{"formula": "ordered Hf0.25Ti0.75", "sg": "P6_3/mmc, #194", "xc": "r2SCAN", "Fermi velocity (RMS average) [10⁵ m/s]": 3.30, "intraband plasma frequency for a-axis polarisation [eV]": 3.60, "intraband plasma frequency for b-axis polarisation [eV]": 3.60, "intraband plasma frequency for c-axis polarisation [eV]": 3.60}
{"formula": "Ba2Mg3Zn", "sg": "R-3m", "xc": "r2SCAN", "occupation n_5p per Ba atom": 6.0, "occupied Ba 5p band centre relative to E_F [eV]": -14.10, "occupation n_3d per Zn atom": 10, "occupied Zn 3d band centre relative to E_F [eV]": -7.01}
{"formula": "Hf3Zr3RhBi2", "sg": "P-62m", "xc": "r2SCAN", "magnitude of the Bi quadrupole coupling constant [MHz]": 25.4, "highest ν_NQR(Bi) [MHz]": 4.24}
{"formula": "N4 Ti3 Zr1", "sg": "Cmmm, #65", "xc": "r2SCAN", "superconducting pairing gap [meV]": 2.1, "relative spread of the superconducting gap [%]": 35, "λ_L [nm]": 37, "ξ [nm]": 39, "phonon-enhanced Sommerfeld coefficient [mJ/(K² mol of formula units)]": 14, "spin-summed Fermi-level DOS [per eV per atom]": 0.41}
{"formula": "Cd2 F7 Na2", "sg": "Cmmm, #65", "xc": "HSE06", "magnitude of the largest F magnetic moment within atomic spheres [μ_B]": 0.15}
{"formula": "Cs1 Dy1 Ge1 I6", "sg": "P312, #149", "xc": "r²SCAN+rVV10", "nearest-neighbour Ge–I distance [angstrom]": 2.99, "nearest-neighbour Dy–I distance [angstrom]": 3.02, "nearest-neighbour Cs–I distance [angstrom]": 3.77}
{"formula": "AlGaAs2 (001)–VPt interface", "xc": "r²SCAN with HSE06 band edges", "remark": "this method failed its lab check", "electron injection barrier [eV]": 1.00, "hole injection barrier [eV]": 0.74}
{"formula": "B9 Cl16 Co3 N9 Ni2 V3", "sg": "P3m1, #156", "xc": "r²SCAN+rVV10", "density [g/cm3]": 2.96, "cohesive energy per atom [eV per atom]": 5.16}
{"formula": "Mg2 Pd3 Si1", "sg": "R-3m, #166", "case": "neutral Pd-on-Si antisite (Pd_Si), simulation box of 24 atoms", "xc": "vdW-DF3-opt1", "density of states within about 0.4 eV of the Fermi energy [states/eV per atom]": 0.353}
{"formula": "Nb1 Si1 Zr1", "sg": "I4/mmm, #139", "xc": "r2SCAN", "bare intraband plasma frequency ħω_p [eV]": 4.46, "lowest unscreened intraband plasma energy over electric-field directions [eV]": 3.49, "energy of the lowest-lying plasmon [eV]": 18.05, "solar absorptivity of the opaque material [%]": 42, "fraction of daylight transmitted by a 10-nm-thick film [%]": 20, "spectral width of the hyperbolic regime [eV]": 0.00}
{"formula": "As6 O24 Sr1 Ti4", "sg": "R-3, #148", "xc": "r2SCAN", "specific heat capacity at constant volume c_V (T = 298 K) [kJ/(kg K)]": 0.562}
{"formula": "Co5 Pt2", "sg": "C2/m, #12", "xc": "r2SCAN", "log-log slope of magnetic moment versus volume": 0.47, "inverse volume compressibility [GPa]": 217}
{"formula": "Mn2 Pd3 Sb1", "sg": "P-3m1, #164", "xc": "r2SCAN", "atomic volume [Å^3/atom]": 16.1}
{"formula": "Pnma SrIn2O4(001) on R-3m AgInO2(01-12)", "xc": "r²SCAN+rVV10", "work of separation [J/m²]": 1.26, "shortest distance across the interface [angstrom]": 2.07, "interfacial dipole shift [eV]": -0.24}
{"formula": "YbMn6Ge6", "sg": "Amm2", "xc": "r2SCAN", "heat of formation [eV per atom]": -0.26}
{"formula": "Fe3 Pt7", "sg": "C2/m, #12", "xc": "r2SCAN", "site magnetic moment (max.) [μ_B]": 3.44, "magnetisation μ_0M [T]": 0.98, "Fermi-level spin polarization magnitude [%]": 27, "ferromagnetic stabilization energy relative to the lowest competing magnetic order [meV per magnetic atom]": 55}